Calculations on CuInSeS (Cc) with r²SCAN+SOC (remark: The undoped crystal's own electrons and holes change the coefficient by 10 μV/K or more up to 10¹⁸ per cm³ at 300 K, up to 10¹⁹ at 600 K and up to 10²⁰ at 900 K, and the second set's often at heavier doping and lower temperature too. Those values, of which some even have their sign reversed, hang on the gap, and on giving electrons and holes the same relaxation time. r2SCAN usually makes a gap too narrow. HSE06 gives these bands a gap of 1.00 eV) yield a S (undoped, third-best conducting axis, 300 K) of -337 μV K⁻¹, a S (undoped, third-best conducting axis, 600 K) of -151 μV K⁻¹ and a S (undoped, third-best conducting axis, 900 K) of -97 μV K⁻¹.
Calculations on cubic Rh2LaCa (Fm-3m, #225) with HSE12s+SOC yield a density of states N(E) averaged over approximately EF ± 0.2 eV of 0.405 states/eV per atom and a mean carrier speed at the Fermi energy of 6.852 10⁵ m/s.
Calculations on orthorhombic Nb2Ti (Cmcm, #63) (-1% equibiaxial strain in (100)) with HSE06 hybrid DFT yield a volume of 17.3 Å^3/atom.
Calculations on LuScIn2N4 (I4/mmm) (at 8 GPa) with r2SCAN meta-GGA yield a minimum optical phonon frequency ω_min at the Γ point (imaginary modes negative) of 123.4 1/cm.